Computed values

GeNaS$_{2}$ [P2/m]
functional: DFT-r2SCAN
electron DOS effective mass: 0.41 m0
effective DOS N$_{c}$ (T = 300 K): 6.6e+18 per cm³
splitting between the lowest and second-lowest conduction bands: 0.76 eV
hole effective mass m$_{h}$*: 1.0 m0
valence-band density-of-states effective mass: 4.4 m0
effective DOS N$_{v}$ (T = 300 K): 2.3e+20 per cm³

Lu$_{5}$O$_{24}$Y$_{11}$ [P1]
functional: DFT-r2SCAN
electron DOS effective mass: 0.52 m0
effective DOS N$_{c}$ (T = 300 K): 9.4e+18 per cm³
splitting between the lowest and second-lowest conduction bands: 0.53 eV
hole effective mass m$_{h}$*: 5.1 m0
valence-band density-of-states effective mass: 7.1 m0
effective DOS N$_{v}$ (T = 300 K): 4.7e+20 per cm³